Computed values

When SnPb2STeSe in #5 is calculated with PET-OMat-S (machine-learned potential), the unit cell volume (Z = 2) is 363.1 Å³.
When AlFe2Nd in #51 is calculated with r²SCAN+rVV10, the unit cell volume (8 atoms) is 145.2 Å³.
We ran r²SCAN+D4 on Al3Cu7 in #12 and found that its unit-cell volume is 241.8 Å³ and its number of formula units Z is 2.
We ran PBEsol on Bi2Ba3O6 in #139 and found that its cell volume V is 416.9 Å³, its number of formula units Z is 2 and its volume per atom is 18.95 Å³.
When SnSi5 in #119 is calculated with PET-MAD-S 1.6 (machine-learned potential), the cell volume (Z = 2) is 267.9 Å³.
When NiAs-type ScTe in #194 is calculated with r²SCAN+rVV10, the cell volume is 101.2 Å³ and the number of atoms in the cell is 4.
We ran r²SCAN+U on Cs4Mo2O9 in #8 and found that its cell volume is 2687 Å³ and its number of formula units Z is 8.
We ran r²SCAN on Pa3Ir in I-42m and found that its unit cell volume is 737.0 Å³, its number of formula units Z is 8 and its volume per atom is 23.03 Å³.
We ran r²SCAN on Sr4Zr3(CN2)10 in P2221 and found that its volume of the unit cell (74 atoms) is 1213 Å³ and its volume per atom is 16.39 Å³.
When ScKSeTe in #160 is calculated with MACE-MPA-0 (machine-learned potential), the volume of the unit cell (hexagonal axes) is 358.2 Å³ and the number of atoms in the cell is 12.
We ran CHGNet 0.3.0 (machine-learned potential) on TaV3O10 in P1 and found that its unit cell volume is 159.7 Å³ and its number of formula units Z is 1.
We ran r²SCAN on BiTe in #194 and found that its volume of the conventional unit cell is 265.1 Å³, its number of formula units Z is 4 and its volume per atom is 33.14 Å³.
We ran PET-OMat-S (machine-learned potential) on CoRhBaSb2 in #119 and found that its unit-cell volume (Z = 2) is 247.0 Å³.
We ran PET-OMAD-S (machine-learned potential) on Be in #194 and found that its unit cell volume is 15.64 Å³, its number of atoms in the cell is 2 and its volume per atom is 7.821 Å³.
When YGaIn2N4 in #156 is calculated with PBEsol, the unit cell volume is 240.6 Å³ and the number of formula units Z is 2.
We ran r²SCAN on Pt7Sb in Fm-3m and found that its cell volume V is 509.1 Å³ and its number of formula units Z is 4.
When AlTi3O in #63 is calculated with r²SCAN, the conventional cell volume (Z = 4) is 274.0 Å³.
When Nb2MoZn in P4/mmm is calculated with HSEsol, the conventional cell volume is 63.85 Å³ and the number of formula units Z is 1.
When WTa7 in #115 is calculated with r²SCAN, the conventional cell volume is 145.3 Å³ and the number of atoms in the cell is 8.
We ran PBE on InP in P-6m2 and found that its cell volume V (Z = 1) is 44.15 Å³ and its volume per atom is 22.08 Å³.
We ran r²SCAN on Sn12In5Ba2 in #227 and found that its unit-cell volume is 5566 Å³, its number of atoms in the cell is 152 and its volume per atom is 36.62 Å³.
When PbMnAg2S4 in #121 is calculated with PBEsol, the cell volume is 365.1 Å³, the number of formula units Z is 2 and the volume per atom is 22.82 Å³.
We ran r²SCAN+rVV10 on AcBr2F in #194 and found that its unit cell volume (Z = 2) is 230.5 Å³.
We ran PBEsol on Mn3Nb2Ge in #166 and found that its unit cell volume (hexagonal axes, Z = 3) is 240.2 Å³.